Computed values

| crystal | method | remark | result | measured |
|---|---|---|---|---|
| ZnGeP2 (110) [I-42d]/CuInS2 (110) [I-42d] heterointerface | r2SCAN+rVV10 with HSE06 band edges | not checked against measurements | band offset VBM(ZnGeP2) − VBM(CuInS2) 0.19 eV; band offset CBM(ZnGeP2) − CBM(CuInS2) 0.87 eV | - |
| La2Si2O7 (011) [P21/c]/LaTaO4 (001) [P21/c] heterointerface, lattice match 2 | r2SCAN+rVV10 with HSE06 band edges | - | band offset VBM(La2Si2O7) − VBM(LaTaO4) 0.0448 eV; band offset CBM(La2Si2O7) − CBM(LaTaO4) 1.99 eV | - |
| InP (100) [F-43m]/CdS (100) [F-43m] heterointerface, lattice match 2 | r2SCAN+rVV10 with HSE06 band edges | - | band offset VBM(InP) − VBM(CdS) 0.61 eV | the interface of InP with CdS: valence band offset = 0.77 eV (InP's edge is the higher, (110) face, crystalline CdS on InP(110), photoemission) |
| CuAlO2 (10-10) [P63/mmc]/PbSe (111) [Fm-3m] heterointerface | r2SCAN+rVV10 with HSE06 band edges | - | band offset VBM(CuAlO2) − VBM(PbSe) -1.89 eV | - |
| Fm-3m LiBr(100) on I-42d CuAlS2(110) | r2SCAN+rVV10 with HSE06 band edges | - | band offset VBM(LiBr) − VBM(CuAlS2) -1.96 eV; band offset CBM(LiBr) − CBM(CuAlS2) 1.04 eV | - |
| Fddd Ag2SO4(011) on Pnma SrHfO3(001) | r2SCAN+rVV10 with HSE06 band edges | - | band offset VBM(Ag2SO4) − VBM(SrHfO3) -0.23 eV; band offset CBM(Ag2SO4) − CBM(SrHfO3) -2.81 eV | - |
| Co3O4 (100) [Fd-3m]/MgSiAs2 (001) [I-42d] heterointerface | r2SCAN+rVV10 with HSE06 band edges | - | band offset VBM(Co3O4) − VBM(MgSiAs2) -1.08 eV; band offset CBM(Co3O4) − CBM(MgSiAs2) 0.36 eV | - |
| LaAlO3 (0001) [R-3c]/TiO2 (101) [P42/mnm] heterointerface | r2SCAN+rVV10 with HSE06 band edges | - | band offset VBM(LaAlO3) − VBM(TiO2) -0.629 eV; band offset CBM(LaAlO3) − CBM(TiO2) 1.24 eV | - |
| Sc2O3 (100) [Ia-3]/GaN (100) [F-43m] heterointerface | r2SCAN+rVV10 with HSE06 band edges | - | band offset VBM(Sc2O3) − VBM(GaN) -1.99 eV; band offset CBM(Sc2O3) − CBM(GaN) 0.69 eV | the interface of GaN with Sc2O3: valence band offset = 0.8 eV (GaN's edge is the higher, pulsed laser deposited film, XPS), conduction band offset = 2 eV (Sc2O3's edge is the higher, pulsed laser deposited film, XPS) |
| Pca21 HfO2(110) on Amm2 BaTiO3(010) | r2SCAN+rVV10 with HSE06 band edges | - | band offset VBM(HfO2) − VBM(BaTiO3) -0.83 eV; band offset CBM(HfO2) − CBM(BaTiO3) 1.70 eV | - |
| CuGaTe2 (110) [I-42d]/CaSe (100) [Fm-3m] heterointerface | r2SCAN+rVV10 with HSE06 band edges | - | band offset VBM(CuGaTe2) − VBM(CaSe) 1.43 eV; band offset CBM(CuGaTe2) − CBM(CaSe) -0.22 eV | - |
| LaRhO3 (100) [Pnma]/SrTiO3 (110) [Pm-3m] heterointerface | r2SCAN+rVV10 with HSE06 band edges | - | band offset VBM(LaRhO3) − VBM(SrTiO3) 1.15 eV; band offset CBM(LaRhO3) − CBM(SrTiO3) -0.0398 eV | - |